DFT results

DFT-PBEsol run on AlN2Y in No. 115 finished: electron effective mass = 0.29 m_e